| Formula | Symmetry | Case | Functional | Remark | Result | measured |
|---|---|---|---|---|---|---|
| Hf(SeO4)2 | Pnma, no. 62 | - | r²SCAN | - | theoretical density 5.40 g/cc; energy relative to competing phases 41 meV/atom; crystal binding energy relative to isolated atoms 4.55 eV per atom | - |
| AuRhO2 | R-3m, no. 166 | - | r²SCAN | - | mean atomic volume 13 Å3/atom | - |
| ZrMn2BC | Cmcm | - | r²SCAN | - | mean interband ε″ (800–2500 nm) 43 | - |
| ZnSnP2 | P-4m2, no. 115 | 119Sn Mössbauer resonance | r²SCAN | - | tin isomer shift referenced to SnO2 or CaSnO3 1.64 mm/s; ΔEQ(Sn) 0.05 mm/s; tin electric field gradient (Vzz) -0.62 ×10²¹ V/m²; quadrupole asymmetry parameter for tin 0.00 | - |
| WPt3Ag2 | P4/mmm | - | GGA-PBEsol | - | calculated energy gap 0.0 eV | - |
| Ba3LaIr | P4/mmm | - | r²SCAN | - | maximum local magnetic moment 0.06 μ_B; saturation magnetic polarisation Js 0.01 T; magnitude of the spin polarisation P at the Fermi energy 4 % | - |
| La2SiO5 | P21/c | Zr on La's site, site 4e at 0.01 0.12 0.23 | r2SCAN with HSE06 band edges | - | zero-phonon transition energy for hole capture by the q = 0 defect 5.26 eV; relaxation energy E_rel (hole capture, initial charge 0) 0.85 eV; average phonon energy for hole capture in charge state 0 51 meV; HR factor S, lower limit (h⁺ capture, charge state 0) 16.6; classical activation barrier to radiationless hole capture at a centre of charge 0 5.70 eV; emission peak energy for radiative hole capture in charge state 0 4.41 eV | - |
| monoclinic HfO2 | P21/c | W on Hf's site next to a vacancy of Hf | HSE | the host may rearrange around W_Hf–v_Hf(0); W_Hf–v_Hf can rearrange into a lower defect | metastable trap level Et − Ev (0/−1) 1.38 eV; metastable trap depth Ec − Et (0/−1) 4.31 eV | - |
| NpMoO4(OH)2 | P-1, no. 2 | - | r2SCAN shifted to the HSE06 gap | - | calculated energy difference ΔE (absorption onset minus band gap) 0.00 eV; threshold energy for direct absorption of 10 per micrometer 2.15 eV; linear absorption coefficient (direct transitions, 589 nm) 7.1 per μm; limiting efficiency of a 0.5-micrometre-thick solar cell based on the direct absorption spectrum 22.6 % | - |
| RbCdZrF7 | Cmcm, no. 63 | p-type conduction | r2SCAN+SOC | The holes are so heavy that they may hop rather than move in bands, which the calculation assumes | thermopower S with 1e+18 carriers/cm³ at 300 K 798 μV K⁻¹; thermopower S with 1e+19 carriers/cm³ at 300 K 600 μV K⁻¹; thermopower S with 1e+20 carriers/cm³ at 300 K 401 μV K⁻¹; thermopower S with 1e+21 carriers/cm³ at 300 K 199 μV K⁻¹ | - |
| NaGaO2 | R-3m | - | DD-RSH-CAM with spin-orbit coupling | - | calculated energy gap 6.9 eV | - |
| Rh4ZnGe2 | P4/mmm, no. 123 | - | r²SCAN | - | maximum ρλ over the transport axes 12.2 ×10⁻¹⁶ Ω m² | - |
| Ba2Pd6SiP | R-3m, no. 166 | - | r²SCAN | - | unscreened free-carrier plasma energy ħω_p 2.97 eV; lowest unscreened intraband plasma energy over electric-field directions 2.40 eV; lowest plasmon excitation energy 10.77 eV; solar absorptance at zero transmittance 51 %; VLT (10 nm film) 30 %; width of the energy range where the principal components of Re ε differ in sign 0.00 eV | - |
| La2IrGe2 | C2/m, no. 12 | - | r²SCAN | - | bulk modulus K 80 GPa | - |
| Ti7Al13 | P4/mmm, no. 123 | - | r²SCAN | - | calculated energy gap 0.0 eV | - |
| Ti6AuGa | Pm-3, no. 200 | - | r²SCAN | - | calculated energy gap 0.0 eV | - |
| Sc4Mg5Zr4 | I4/m | - | r²SCAN | - | avg. Bader charge (Sc) 0.71 e; avg. Bader charge (Mg) 0.11 e; avg. Bader charge (Zr) -0.85 e | - |
| ordered Zr0.2Ti0.8Se2 | P-3m1, no. 164 | cell parameters taken from ZrTi4S10 | HISS | - | calculated energy gap 0.0 eV | - |
| ZrNi6Zn5 | P2/m, no. 10 | - | r²SCAN | - | Zr-4d N(EF) per eV per Zr atom 0.73; Ni-3d N(EF) per eV per Ni atom 0.46; Zn-3d N(EF) per eV per Zn atom 0.009 | - |
| BaTiN2 | P4/nmm, no. 129 | - | r2SCAN+rVV10 | - | shear modulus μ 50 GPa; modulus of elasticity in tension 131 GPa | - |
| Si5H8Cl4 | I-4, no. 82 | - | r2SCAN+rVV10 | - | E(VB) − E(VB−1) 0.00 eV | - |
| Ac3Al2RhO9 | P-3m1 | - | r²SCAN | - | CBM effective mass 1.30 m_0 | - |
| Ag2CuPtO4 | P2/m | - | r2SCAN+U | - | copper electric field gradient (Vzz) -5.95 ×10²¹ V/m²; quadrupole asymmetry parameter for copper 0.41; modulus of the copper nuclear quadrupole coupling e²Qq/h 31.7 MHz; highest nuclear quadrupole resonance frequency of copper 16.3 MHz | - |
| half-Heusler TiNiGe | F-43m | - | r²SCAN | - | elastic stiffness constant C11 268 GPa; elastic stiffness constant C12 106 GPa; elastic stiffness constant C44 104 GPa | - |
| Ba3Cr2S6 | R-3c, no. 167 | - | r²SCAN | - | net magnetic moment μ 0.0 Bohr magnetons per atom | - |
| CoIrF6 | R-3, no. 148 | - | r2SCAN+U and HSE06 | - | optical permittivity ε_opt 2.88; ionic contribution to the dielectric constant 2.08; refraction index 1.70; Δn 0.030; optical reflectivity at photon energies below Eg 0.067; electronic dipole polarizability 9.16 Å³ per formula unit | - |
| 1T-SnSe2 | P-3m1, no. 164 | +0.75% axial strain in the [1-100] direction | rVV10 | - | lowest optical phonon frequency at Γ (imaginary shown as negative) 118.1 cm⁻¹ | - |
| cubic LaH2(111) deposited on α-CaF2(111) | - | - | r2SCAN+rVV10 | - | shortest film–substrate distance 2.37 Å; interfacial dipole 0.40 eV | - |
| A-type La2O3 | - | (H_i + Zr_La) complex | HSE | - | metastable trap level Et − Ev (−1/−2) 4.82 eV; metastable trap depth Ec − Et (−1/−2) 0.48 eV | - |
| CaCN2 | R-3m | (11-20) surface, ending in CaCN2 over CaCN2, from the bulk band edges | r²SCAN | - | surface electron affinity (EA) 0.8 eV | - |
| KNi2O4 | P-1 | - | r2SCAN+U | - | me* (DOS) 3.1 m_0; NC (300 K) 1.3e+20 cm^-3; spacing of the two lowest conduction bands in the spin channel of the CBM 0.07 eV; valence-band hole effective mass 5.3 m_0; hole density-of-states effective mass 10 m_0; 300 K effective density of valence-band states NV 8.2e+20 cm^-3 | - |
| chalcopyrite AgAlTe2 | - | uniaxial ε_[110] = +1.6%, ε⊥ = 0 | Hartree-Fock | - | calculated energy gap 8.0 eV | unstrained AgAlTe2 (chalcopyrite, I-42d): band gap 2.27 eV (direct) |